Simulation summary

When NaCl-type UN is calculated with OFR2, the unit cell volume is 113.0 Å³ and the number of atoms in the cell is 8. We ran LDA on diamond cubic Si in Fd-3m and found that its unit cell volume (8 atoms) is 158.9 Å³ and its volume per atom is 19.86 Å³. When AuAg in C2/m, No. 12 is calculated with HSE06, the conventional cell volume is 70.17 Å³ and the number of atoms in the cell is 4. We ran r2SCAN on CaScAl4 in F-43m, No. 216 and found that its unit cell volume (24 atoms) is 467.5 Å³.